* Ru2Ni3PtAl6 (P4/mmm, tetragonal): LDA density of states within about 0.4 eV of the Fermi level 0.385 states/eV per atom